Calculated properties

When CuAuF$_5$ in P-1 (300 K) is calculated with r2SCAN, the median free path (heat carriers) is 3.2 nm, the median speed (heat carriers) is 1.8 km/s and the median lifetime (heat carriers) is 2.1 ps.
We ran r2SCAN on LaYO3 in P21/m (at 300 K) and found that its median free path (heat carriers) is 54 nm, its median speed (heat carriers) is 2.9 km/s and its median lifetime (heat carriers) is 18 ps.
We ran r2SCAN on V7S8 in P-1 (at 300 K) and found that its median free path (heat carriers) is 57 nm, its median speed (heat carriers) is 3.5 km/s and its median lifetime (heat carriers) is 14 ps.
When NiAs-type ScTe in P6$_3$/mmc (600 K) is calculated with r2SCAN+rVV10, the median free path (heat carriers) is 19 nm, the median speed (heat carriers) is 2.5 km/s and the median lifetime (heat carriers) is 7.2 ps.
We ran r2SCAN+rVV10 on GeTe$_2$ in I-42d (300 K) and found that its median free path (heat carriers) is 15 nm, its median speed (heat carriers) is 1.3 km/s and its median lifetime (heat carriers) is 12 ps.
We ran r2SCAN on stannite Cu$_2$ZnSiSe$_4$ (300 K) and found that its median free path (heat carriers) is 180 nm, its median speed (heat carriers) is 2.4 km/s and its median lifetime (heat carriers) is 54 ps.
We ran r2SCAN+U on Ba$_2$TaWO$_6$ in Fm-3m (300 K) and found that its median free path (heat carriers) is 24 nm, its median speed (heat carriers) is 2.8 km/s and its median lifetime (heat carriers) is 10 ps.
We ran r2SCAN on TlCuPO4 in C2/c (at 300 K) and found that its median free path (heat carriers) is 2.9 nm, its median speed (heat carriers) is 1.5 km/s and its median lifetime (heat carriers) is 3.2 ps.
We ran r2SCAN+U on Ni3Cr2O8 in C2221 (at 600 K) and found that its median free path (heat carriers) is 26 nm, its median speed (heat carriers) is 3.5 km/s and its median lifetime (heat carriers) is 7.5 ps.
When CaSnIrO$_6$ in P-31c (600 K) is calculated with r2SCAN, the median free path (heat carriers) is 14 nm, the median speed (heat carriers) is 2.5 km/s and the median lifetime (heat carriers) is 5.6 ps.
We ran r2SCAN on LaOS in Cmce (600 K) and found that its median free path (heat carriers) is 13 nm, its median speed (heat carriers) is 2.8 km/s and its median lifetime (heat carriers) is 4.9 ps.
When GdLu$_3$S$_6$ in P2$_1$/m (600 K) is calculated with r2SCAN, the median free path (heat carriers) is 15 nm, the median speed (heat carriers) is 2.1 km/s and the median lifetime (heat carriers) is 7.3 ps.
When Sr$_3$ErRhO$_6$ in R-3c (600 K) is calculated with r2SCAN, the median free path (heat carriers) is 14 nm, the median speed (heat carriers) is 2.9 km/s and the median lifetime (heat carriers) is 4.0 ps.
We ran r2SCAN+U on ZnMnCr$_2$O$_6$ in R3 (600 K) and found that its median free path (heat carriers) is 36 nm, its median speed (heat carriers) is 4.1 km/s and its median lifetime (heat carriers) is 6.9 ps.
We ran r2SCAN on HfTi$_2$Pd$_4$Sb$_4$ in I-42m (300 K) and found that its median free path (heat carriers) is 120 nm, its median speed (heat carriers) is 2.2 km/s and its median lifetime (heat carriers) is 38 ps.
We ran r2SCAN+rVV10 on SnI$_2$O$_6$F$_2$ in P2$_1$ (300 K) and found that its median free path (heat carriers) is 22 nm, its median speed (heat carriers) is 2.0 km/s and its median lifetime (heat carriers) is 9.8 ps.
When ScSe2 in C2/m (at 600 K) is calculated with r2SCAN, the median free path (heat carriers) is 14 nm, the median speed (heat carriers) is 2.5 km/s and the median lifetime (heat carriers) is 4.7 ps.
When SrMnSi$_2$O$_6$ in C2/c (300 K) is calculated with r2SCAN+U, the median free path (heat carriers) is 15 nm, the median speed (heat carriers) is 3.1 km/s and the median lifetime (heat carriers) is 4.8 ps.
When Ba2InTiS5 in Cmc21 (at 300 K) is calculated with r2SCAN+rVV10, the median free path (heat carriers) is 32 nm, the median speed (heat carriers) is 2.3 km/s and the median lifetime (heat carriers) is 10 ps.
When MgZnS2 in I-42d (at 300 K) is calculated with r2SCAN, the median free path (heat carriers) is 220 nm, the median speed (heat carriers) is 3.0 km/s and the median lifetime (heat carriers) is 54 ps.
When SrRh$_2$(SeO$_3$)$_4$ in P2/m (600 K) is calculated with r2SCAN, the median free path (heat carriers) is 11 nm, the median speed (heat carriers) is 2.6 km/s and the median lifetime (heat carriers) is 3.8 ps.
We ran r2SCAN+U+rVV10 on K$_4$MnBr$_6$ in R-3c (300 K) and found that its median free path (heat carriers) is 9.0 nm, its median speed (heat carriers) is 1.6 km/s and its median lifetime (heat carriers) is 4.4 ps.
When PSe in C2/m (300 K) is calculated with r2SCAN+rVV10, the median free path (heat carriers) is 22 nm, the median speed (heat carriers) is 2.3 km/s and the median lifetime (heat carriers) is 8.1 ps.
When ZnPdF$_6$ in R-3 (300 K) is calculated with r2SCAN, the median free path (heat carriers) is 24 nm, the median speed (heat carriers) is 2.9 km/s and the median lifetime (heat carriers) is 8.0 ps.
We ran r2SCAN+rVV10 on Cu2InAlTe4 in I-42m (at 600 K) and found that its median free path (heat carriers) is 86 nm, its median speed (heat carriers) is 2.0 km/s and its median lifetime (heat carriers) is 41 ps.
When CuFeO(PO$_4$) in Pnma (300 K) is calculated with r2SCAN+U, the median free path (heat carriers) is 30 nm, the median speed (heat carriers) is 3.2 km/s and the median lifetime (heat carriers) is 8.9 ps.
We ran r2SCAN on orthorhombic LiMgN (300 K) and found that its median free path (heat carriers) is 25 nm, its median speed (heat carriers) is 5.6 km/s and its median lifetime (heat carriers) is 3.6 ps.
We ran r2SCAN on BaScS$_2$F in P4/mmm (300 K) and found that its median free path (heat carriers) is 5.8 nm, its median speed (heat carriers) is 3.1 km/s and its median lifetime (heat carriers) is 1.8 ps.
We ran r2SCAN on Na$_2$BeGeO$_4$ in P2$_1$/c (600 K) and found that its median free path (heat carriers) is 10 nm, its median speed (heat carriers) is 3.4 km/s and its median lifetime (heat carriers) is 2.8 ps.
We ran r2SCAN+rVV10 on Ba$_2$SnSe$_3$F$_2$ in Pnma (300 K) and found that its median free path (heat carriers) is 26 nm, its median speed (heat carriers) is 1.8 km/s and its median lifetime (heat carriers) is 14 ps.
When InSbSe in Pm (600 K) is calculated with r2SCAN+rVV10, the median free path (heat carriers) is 16 nm, the median speed (heat carriers) is 1.3 km/s and the median lifetime (heat carriers) is 12 ps.
We ran r2SCAN on HoCuS$_2$ in Pnma (300 K) and found that its median free path (heat carriers) is 37 nm, its median speed (heat carriers) is 2.2 km/s and its median lifetime (heat carriers) is 15 ps.